Simulation summary

perovskite VMnO₃ (No. 62) / r2SCAN / unit cell volume (Z = 4): 196.2 Å³ / volume per atom: 9.810 Å³
Ge3SnO8 (Cmmm) / r2SCAN / unit-cell volume: 239.5 Å³ / number of formula units Z: 2 / volume per atom: 9.979 Å³
Ni₃IrSi₄ (No. 6) / r2SCAN+rVV10 / unit-cell volume: 100.0 Å³ / number of formula units Z: 1
Hf4V5 (I4/mmm) / r2SCAN / volume of the conventional unit cell: 318.9 Å³ / number of atoms in the cell: 18 / volume per atom: 17.72 Å³
PuRb₅O₆ (No. 12) / r2SCAN+U / volume of the unit cell (24 atoms): 487.7 Å³
MgGe₂ (No. 166) / PET-MAD-S 1.6 (machine-learned potential) / volume of the conventional unit cell (hexagonal axes): 183.6 Å³ / number of atoms in the cell: 9
Al₅W (No. 155) / PBEsol / conventional cell volume (hexagonal axes): 272.9 Å³ / number of atoms in the cell: 18
GdCoSi3 (Fmm2) / PBEsol / cell volume V (Z = 4): 307.2 Å³ / volume per atom: 15.36 Å³
NbPtAg4 (P2/m) / PBEsol / unit cell volume (6 atoms): 98.39 Å³
TiTaAgAl (Pmmm) / HISS / unit-cell volume (Z = 1): 66.47 Å³
blue vitriol (CuSO₄·5H₂O) / AM05 / unit cell volume (Z = 2): 379.3 Å³
Hf₂O₃Te (No. 54) / r2SCAN+rVV10 / conventional cell volume (24 atoms): 363.8 Å³ / volume per atom: 15.16 Å³
olivine-type Ca₂SiSe₄ / HSE06 / unit-cell volume: 802.5 Å³ / number of atoms in the cell: 28
Al₅CuAg₄ (No. 123) / PBEsol / conventional cell volume (10 atoms): 155.8 Å³
Ga₄Al₄Ti₄Cd₃Li (No. 42) / PBEsol / volume of the conventional unit cell: 1029 Å³ / number of atoms in the cell: 64
Cs2LiSbI6 (Fm-3m) / PET-OMat-S (machine-learned potential) / unit cell volume: 1781 Å³ / number of formula units Z: 4
Re₃WSe₃Te₅ (No. 156) / rev-vdW-DF2 / unit cell volume: 284.4 Å³ / number of atoms in the cell: 12 / volume per atom: 23.70 Å³
wurtzite GaAs / SCAN+rVV10 / unit-cell volume: 89.98 Å³ / number of atoms in the cell: 4
ZnFeTi₄ (No. 123) / PBEsol / unit-cell volume: 88.06 Å³ / number of atoms in the cell: 6
Ti₄Si₃Ge (No. 10) / PET-OMAD-S (machine-learned potential) / cell volume V: 115.7 Å³ / number of atoms in the cell: 8
YNiCuSi2 (I-4m2) / r2SCAN / conventional cell volume (Z = 2): 151.5 Å³ / volume per atom: 15.15 Å³
In₄IrCoSr₂ (No. 38) / LDA / unit cell volume (16 atoms): 352.2 Å³
Ga₂AlP₂As (No. 44) / GFN1-xTB (tight binding) / cell volume V: 268.0 Å³ / number of atoms in the cell: 12
In2PAs (P-4m2) / GFN1-xTB (tight binding) / unit cell volume: 109.0 Å³ / number of formula units Z: 1
B27 TiSi / PBE / conventional cell volume (Z = 4): 119.3 Å³ / volume per atom: 14.91 Å³
FeF₄ (No. 136) / r2SCAN+U / cell volume V (20 atoms): 256.0 Å³ / volume per atom: 12.80 Å³
AlInN₂ (No. 156) / PBEsol / unit cell volume: 51.61 Å³ / number of atoms in the cell: 4
NiCuS₂ (No. 194) / WC / unit cell volume (Z = 2): 127.6 Å³
InAl₂Ag₃Zr₆ (No. 65) / HSE06 / unit cell volume (24 atoms): 477.4 Å³
Ba3Pb3Sr2Ta4O18 (P-6) / SevenNet-0 (machine-learned potential) / cell volume: 505.1 Å³ / number of formula units Z: 1 / volume per atom: 16.84 Å³
K₄Cl₃Br (No. 47) / LDA / volume of the unit cell: 201.5 Å³ / number of formula units Z: 1
Ga2PAs (P3m1) / PBEsol / volume of the conventional unit cell: 256.0 Å³ / number of formula units Z: 3 / volume per atom: 21.34 Å³